First-principles data

When Sc₃AuAl₃Ge₂ (scandium gold aluminum germanide) [P-62m] is calculated with r2SCAN, the Fermi-level DOS including spin-orbit effects is 0.59 per eV per atom.
We ran r2SCAN+rVV10 on NaSrScCl₆ (sodium strontium scandium chloride) [P-31c] and found that its in-plane electron effective mass m*_ab is 11 m_e.
In experiments on HgTe (coloradoite, F-43m), the density is 8.0855 g/cm³ (X-ray). In experiments on HgTe (phase not stated), the band gap is 0.0 eV (zero-gap material). In experiments on HgTe (zincblende, F-43m), the band gap is 0.0 eV (298 K, zero-gap, direct). When wurtzite mercury telluride [P6₃mc] is calculated with HSE06+D3, the theoretical E_g (direct) is 0.09 eV, the theoretical E_gap with SO coupling is 0.00 eV, the ρ is 8.14 g/cm^3 and the formation energy with respect to competing phases is 8 meV/atom.
We ran HSE06 on full-Heusler Fe₂TaAl and found that its theoretical E_gap with SO coupling is 1.57 eV and its theoretical smallest direct gap including spin–orbit coupling (SOC) is 1.57 eV.
When Cu2HgGeTe2SSe [Cm] (+1.2% uniaxial strain along [001]) is calculated with PET-MAD-S 1.6 (machine-learned potential) (remark: without LO-TO splitting), the highest Γ-point phonon frequency is 294 cm-1.
When PtPdIn [C2/m] (+5.4% shear strain between [010] and [001]) is calculated with PET-OMAD-S (machine-learned potential), the lowest optical-branch frequency at the BZ center (negative for an imaginary mode) is 69.30 cm-1.
When MgZrRu₄ intermetallic [F-43m] (lattice fixed to that of MgZrCo₄) is calculated with PET-OMat-S (machine-learned potential), the lowest optical-branch frequency at the BZ center (negative for an imaginary mode) is 53.92 cm-1.
We ran HSE06 on CrUS₄ (chromium uranium sulfide) [P2/m] and found that its theoretical E_g (direct) is 1.86 eV.
We ran r2SCAN on BaIrAgIn₂ intermetallic [P4/mmm] and found that its Fermi-level DOS including spin-orbit effects is 0.32 per eV per atom.
When CdBi2 [Pnnm] is calculated with r2SCAN+rVV10, the real dielectric function ε_1(633 nm) is -12 and the dielectric loss factor ε″ at 633 nm wavelength is 23.
When BaPt₂SnBi intermetallic [P2₁/m] is calculated with r2SCAN, the E_form is -0.8 eV per atom.
When InSnBi [F-43m] is calculated with HSE06, the theoretical energy gap is 0.0 eV.
We ran r2SCAN on Y3Rh2Si2 [Pbcm] and found that its occupation n_4d per Y atom is 2.0, its occupied Y 4d band center relative to the Fermi level is -2.41 eV, its occupation n_4d per Rh atom is 8.4, its occupied Rh 4d band center relative to the Fermi level is -3.00 eV, its occupation n_3p per Si atom is 3.0 and its occupied Si 3p band center relative to the Fermi level is -2.98 eV.
We ran r2SCAN+rVV10 on La₂GeTe₄ [Cc] and found that its V/N is 32 Å3/atom.
We ran r2SCAN on CsTlO2 [R-3m] and found that its lowest optical-branch frequency at the BZ center (negative for an imaginary mode) is 51.92 cm-1, its ⟨ε_∞⟩ is 5.114 and its orientationally averaged refractive index in the long-wavelength limit is 2.261.
When RhAsO₄ [I4₁md] is calculated with r2SCAN, the occupation n_2p per O atom is 4.8 and the normalized first moment of the occupied O 2p projected density of states about the VBM is -5.14 eV.
When Y on the Ba site in BaYCuSe₃ (barium yttrium copper selenide) [Cmcm] is calculated with HSE06 (remark: further charges may be stable), the charge-state transition level (+/0) referenced to the VBM is 1.74 eV and the charge-state transition level (+/0) under the CBM is 0.04 eV.
We ran PBEsol+DMFT on a neutral Pt vacancy (site 1 of 4) in Sc2CrPt9 [P4/mmm] (24-atom cell) and found that its long-time d-shell moment in the paramagnet (maximum over sites) is 3.795 μB and its largest equal-time local magnetic moment of any d shell is 3.984 μB.
When GaAl₂P₂As [P3m1] (uniaxial strain ∥ [11-20]: +2%) is calculated with r2SCAN, the lowest optical-branch frequency at the BZ center (negative for an imaginary mode) is 74.53 cm-1, the mean κ_lat (T = 300 K) is 42.32 W m⁻¹ K⁻¹, the lattice contribution to the thermal conductivity normal to the c axis at room temperature is 47.22 W m⁻¹ K⁻¹, the lattice thermal conductivity parallel to c (300 K) is 32.52 W m⁻¹ K⁻¹ and the mean κ_lat of the monoisotopic crystal at room temperature is 42.97 W m⁻¹ K⁻¹.
We ran r2SCAN on NiCu₃Ga₂ intermetallic [C2/m] and found that its unscreened plasma energy of the conduction electrons is 6.36 eV, its unscreened plasma energy (minimum over polarisation directions) is 5.48 eV, its lowest plasmon excitation energy is 15.11 eV, its negative of the ratio of the real to the imaginary part of the permittivity at 633 nm is 0.39, its solar absorptivity of the opaque material is 30 % and its luminous transmittance of a 10 nm thick film is 27 %.
We ran r2SCAN on orthorhombic BTO (under +5.4% shear between [001] and [010]) and found that its E(ε) − E(0) is 2.378 meV/atom and its shearing stress (τ) is 0.945 GPa.
We ran r2SCAN on BaTb₂PdO₅ (barium terbium palladium oxide) [Pnma] and found that its B_0 is 121 GPa.
When the (108) surface plane of TiNb₂Cu intermetallic [P4/nmm] is calculated with r2SCAN, the surface energy σ is 2.1 J m-2.
We ran r2SCAN on AgCo₅S₈ (silver cobalt sulfide) [F-43m] (evaluated at temperature T = 600 K) (remark: metallic, and in good metals electrons carry most of the heat; the lattice part leaves out scattering by electrons, so may be too high) and found that its phonon thermal conductivity is 6.6 W m⁻¹ K⁻¹, its monoisotopic lattice thermal conductivity is 6.7 W m⁻¹ K⁻¹, its lattice thermal conductivity including grain-boundary scattering (100 nm grains) is 3.5 W m⁻¹ K⁻¹, its lattice thermal diffusivity α_L is 2.6 mm²/s, its C_V per unit volume is 2.54 MJ/(m³ K) and its heat-capacity-weighted anharmonic linewidth (% of frequency) is 1.3.